Calculated properties

NiC2N2SeS (Cm) by DFT (LDA) (remark: another spin order may be lower) → net magnetic moment 1.77 μB per formula unit
CoFe3 (P4/mmm) by DFT (r2SCAN) → total spin moment 9.66 μB/formula unit
AlZnFe3Ca (P2/m) by DFT (r2SCAN) (remark: another spin order may be lower) → total magnetic moment 7.54 μB/formula unit
NpLa2Rb3S6 (C2/m) by r2SCAN+rVV10 → total magnetic moment per formula unit 0.00 μ_B
Al2PbP2Te2S8 (P1) by r2SCAN+rVV10 → net magnetic moment 0.00 μB per formula unit
TlSmSe2 (R-3m) by DFT-PBE (remark: 4f moments left out) → net moment 0.00 μB/formula unit
SnCdCuO4 (Imma) by r2SCAN+U → net moment per formula unit 0.00 μB
Ga8Be15ZnCu8Te32 (P-4) by HSEsol → magnetic moment per formula unit 0.00 μB
Rb2CoTe3O12 (R-3m) by r2SCANh → magnetic moment 1.00 μB/formula unit
Cu4O3 (I41/amd) by revTPSS (remark: in its own antiferromagnetic order) → magnetic moment 0.00 μB/formula unit
CoPd2In2 (P3m1) by DFT (r2SCAN) (remark: another spin order may be lower) → total magnetic moment per formula unit 1.99 μ_B
CdLi2Se2 (R3m) by DFT (r2SCAN) → total magnetic moment 0.00 μB per formula unit
KLiSi2O5 (P21) by DFT (r2SCAN) → total magnetic moment 0.00 μB per formula unit
PuIBrCl (Imm2) by r2SCAN+rVV10 → net magnetic moment 5.0 μB/formula unit
WV2Nb6 (P-1) by DFT (r2SCAN) → net moment per formula unit 0.00 μB
MoFe3B4 (Pm) by optPBE-vdW → magnetic moment 5.11 μB/formula unit
Ti2AgC (R-3m) by DFT (r2SCAN) → total magnetic moment 0.59 μB/formula unit
Ti3N3ICl2 (Pmmm) by optB86b-vdW → magnetic moment per formula unit 0.00 μB
WN2 (P-6m2) by DFT (r2SCAN) → magnetic moment 0.00 μB per formula unit
CsSb2O4(PO4) (C2/m) by r2SCAN+rVV10 → total magnetic moment 0.00 μB per formula unit
Rb7Na4Ce4CuF24 (P1) by r2SCAN+U (remark: the magnetic order is undecided) → net magnetic moment 4.0 μB/formula unit
FeOs4AlB2 (P-6m2) by DFT (r2SCAN) → magnetic moment per formula unit 0.00 μB
Mg2Ge3O8 (P4332) by r2SCAN+rVV10 → magnetic moment per formula unit 0.00 μB
Cu2PtMn (I4/mmm) by vdW-DF-cx → magnetic moment per formula unit 4.11 μB